Calculated properties

We ran r²SCAN on orthorhombic Mg2 O3 Y1 [Immm] and found that its calculated density is 4.56 g/cm^3, its signed distance to the hull of all other phases (positive above) is 344 meV atom⁻¹, its cohesive energy E_c is 5.43 eV per atom and its density of states at the Fermi level is 0.12 per eV per atom.
We ran r²SCAN on tetragonal Ag2 Sc1 Zn1 [I-4m2] and found that its plasma energy ħω_p is 5.27 eV, its Fermi-surface rms average of v_F is 6.34 ×10⁵ m/s, its ρ_0 × λ is 11.5 ×10⁻¹⁶ Ω m², its minimum plasma energy ħω_p is 4.16 eV, its max. plasma freq. is 5.75 eV and its resistivity–mean free path product along the best axis is 9.80 ×10⁻¹⁶ Ω m².
When trigonal Bi1 Si1 Te3 [P-31m] is calculated with HSEsol, the electron effective mass is 0.25 m0.
We ran r²SCAN on MnCo2 [P-3m1] and found that its pressure dependence ∂ν_i/∂P of the highest-frequency vibration is 3.1 cm-1/GPa, its mode Grüneisen parameter of the highest-frequency phonon is 1.85, its lowest Grüneisen parameter among modes from 50 cm-1 upward is 1.68 and its B is 161 GPa.
We ran HSE on tetragonal Ba4 O5 Sr1 [I4/m] and found that its clamped-ion dielectric permittivity ε(∞) is 3.63, its optical refractive index is 1.91, its birefringence Δn is 0.003, its below-bandgap Fresnel reflectance is 0.097 and its α_e is 22.8 Å³ per formula unit.
We ran rVV10 on monoclinic S1 Se4 Te1 Zr3 [Cm] and found that its minimum optical phonon frequency ω_min at the Γ point (imaginary modes negative) is 61.57 cm⁻¹.
We ran r²SCAN on tetragonal Ba1 Ca1 Si1 [P4/nmm] and found that its B/G ratio is 1.81, its longitudinal sound velocity is 4.07 km s⁻¹, its transverse sound velocity is 2.30 km s⁻¹, its average speed of sound is 2.56 km s⁻¹, its Debye temp. is 235 K and its lower limit of lattice thermal conductivity is 0.46 W/(m K).
We ran r2SCAN with HSE06 band edges on V_Ca in orthorhombic Ca2Sn (site 4c at 0.02 0.25 0.18, in the growth that favours it most) and found that its formation energy E_f of the defect with charge 0 for a Fermi level at the top of the valence band is 1.30 eV, its formation energy E_f of the defect with charge -1 for a Fermi level at the top of the valence band is 1.31 eV and its formation energy E_f of the defect with charge -2 for a Fermi level at the top of the valence band is 1.35 eV.